At the DFT (PBEsol) level, ScZrCu4Ga2 (P-6m2, hexagonal) shows a bulk modulus B of 128 GPa.
According to r²SCAN+D3(BJ), a two-dimensional crystal of HfTiS2Se2 (Pm, monoclinic) (1 ML) has a cleavage energy of 0.36 J/m².
At the DFT (r2SCAN) level, Y3In3Al2 (Cmcm, orthorhombic) shows an intraband plasma frequency of 2.64 eV, a v_F,rms of 3.09 ×10⁵ m/s, a ρ·λ of 23.5 ×10⁻¹⁶ Ω m², a lowest plasma frequency ω_p of 2.39 eV, a largest intraband plasma frequency of 2.97 eV and a ρ_0λ along the best axis of 18.3 ×10⁻¹⁶ Ω m².
At the PET-OMAD-S (machine-learned potential) level, SrSnPbTe3 (Imm2, orthorhombic) shows an atomic volume of 33.8 Å3/atom.
At the DFT (r2SCAN) level, CaSnN2 (I-42d, tetragonal) shows an in-plane (ab) hole effective mass of 3.3 mₑ and a c-axis hole effective mass of 0.51 mₑ.
At the DFT (r2SCAN) level, Ba2La2O5 (Pnma, orthorhombic) shows an energy above the hull (EAH) of 70 meV atom⁻¹, an atomisation energy per atom of 6.12 eV atom⁻¹ and a mass per unit volume of 5.63 g/cm^3.
According to DFT (r2SCAN), TlAgZrSeS2 (P21/m) has an energy separation ΔE to the next valence band of 0.38 eV.
At the hybrid DFT (HSE06) level, ScGeTaN4 (P41) shows a calculated smallest direct gap of 0.77 eV.
According to r²SCAN with HSE06 band edges, the interface between TaCr2 and AlGaN2(000-1) (remark: this method failed its lab check) has an electron Schottky barrier of 1.98 eV and a hole Schottky barrier of 2.21 eV.
At the hybrid DFT (HSE06) level, the S–Mg complex (S_O–Mg_Zn) in wurtzite ZnO (P6_3mc, hexagonal) (remark: the host may rearrange around S_O(+2)) shows an association energy for Fermi level at the valence band maximum (isolated defects minus complex) of -0.34 eV.
According to G0W0 with spin-orbit coupling, Mg5Se4S (Immm, orthorhombic) has a calculated E_gap of 3.56 eV.
At the r²SCAN+rVV10 shifted to the HSE06 gap level, C14H10N2NiO4S4 (P-1, triclinic) shows a calculated excess of the optical onset over the energy gap of 0.07 eV and a limiting efficiency of a 0.5-micrometre-thick solar cell based on the direct absorption spectrum of 23.7 %.
At the DFT (r2SCAN) level, SrMg7Al5 (Imm2) shows a principal component of the electric field gradient at the strontium site of -1.49 ×10²¹ V/m², an asymmetry parameter of the electric field gradient at Sr of 0.03, a Sr NQCC (absolute value) of 11.0 MHz and a highest ν_NQR(Sr) of 1.83 MHz.
According to r²SCAN+U, MgNiP2O7 (P21/c) has a band gap pressure coefficient of 46.7 meV/GPa, a calculated dE_g/d ln V of -5.83 eV, a calculated derivative of the smallest direct gap with respect to ln V of -5.72 eV, a normalized volume derivative of the magnetic moment, (V/M)(dM/dV) of 0.00 and a bulk modulus under hydrostatic loading of 125 GPa.
At the BLYP level, Sr2Ca2AsBiO (I4mm, tetragonal) shows a calculated E_gap of 1.07 eV.
At the DFT (r2SCAN) level, ScW2B4 (Immm, orthorhombic) shows a mass per unit volume of 10.83 g/cm^3, an E_compound − E_competing phases of -1 meV atom⁻¹, an atomisation energy per atom of 7.05 eV atom⁻¹ and a density of states at the Fermi level of 0.17 per eV per atom.
According to r²SCAN+U, with HSE06's ε∞, FeIn3Ti2O10 (P2_1, monoclinic) has an ε(0) of 31.0.
According to hybrid DFT (HSE06), vacancy-ordered double perovskite Rb2ZrCl6 (Fm-3m) has a calculated smallest direct gap of 4.84 eV.
At the r²SCAN+rVV10 level, Pm-3m FeRh(100) on I4/mmm WSi2(001) shows an ideal work of separation of 4.82 J/m², a smallest cross-interface atomic separation of 2.20 Å and a work function difference (FeRh minus WSi2) of -0.292 eV.
At the r²SCAN+rVV10 level, C22H17N (C2, monoclinic) shows a m_e* (7° from [10−1]) of 0.82 mₑ, a m_e* (27° from [101]) of 5.8 mₑ and a m_e*[010] of 9.1 mₑ.
According to DFT (r2SCAN), Ag2AuGa8 (C2/m, monoclinic) has a N(E_F) including spin-orbit coupling of 0.29 per eV per atom.
At the hybrid DFT (HSE06) level, NaGaAs (C2/m, monoclinic) (P = 3 GPa) shows an atomic volume of 21.8 Å3/atom.
At the DFT (r2SCAN) level, Nb2MoGa2 (P4/mbm, tetragonal) shows a shortest Ga–Ga distance of 2.45 Å, a shortest Nb–Ga bond length of 2.58 Å and a shortest Mo–Ga bond length of 2.66 Å.
At the DFT (r2SCAN) level, CaPd2Au (P4/mmm, tetragonal) shows a R at λ = 450 nm of 49 %, a R at λ = 550 nm of 50 %, a R at λ = 633 nm of 53 % and a R at λ = 650 nm of 53 %.
According to a fit to the RPA's screening (on r²SCAN's bands), Sr2BiScO6 (P2_1/c, monoclinic) has a range-separation parameter μ of 1.39 Å⁻¹.
According to DFT (r2SCAN), SiSb4S7 (P-3m1) has a reciprocal of the direction-averaged inverse hole effective mass of 0.487 mₑ.
According to hybrid DFT (HSE06), Te on Sb's site in Ba5Sb4 (Cmce) (site 8d at 0.2 0 0) has a (0/+1) level relative to the valence band maximum of 0.43 eV, a (0/+1) level's depth below the conduction band minimum of 0.30 eV, a (-1/0) level relative to the valence band maximum of 0.43 eV and a (-1/0) level's depth below the conduction band minimum of 0.30 eV.
At the rVV10 level, a two-dimensional crystal of PtV2Te6 (C2/m, monoclinic) (1 ML) shows a cleavage energy of 0.52 J/m².
At the DFT (r2SCAN) level, HfPdSi (P-62m, hexagonal) shows a R at λ = 450 nm of 46 %, a R at λ = 550 nm of 47 %, a R at λ = 633 nm of 49 % and a R at λ = 650 nm of 49 %.
According to r²SCAN+rVV10, C2H9N4O4PS (P-1, triclinic) has a m_e* (6° from [1−10]) of 2.0 mₑ, an effective electron mass at 16° to the ab-plane normal of 17 mₑ and a conduction-band effective mass at 25° from the a axis of 35 mₑ.
At the r²SCAN+rVV10 level, Dy(10-10) grown on TaON(100) (remark: this method failed a lab check: work of separation) shows an ideal work of separation of 2.97 J/m².
At the RPBE level, the (10-11) surface of Na2PtAu3 (R-3m) (remark: on (10−11), next to Au, Na and Pt) shows a RPBE dissociative adsorption energy of O2 (adjacent fragments) of -0.23 eV.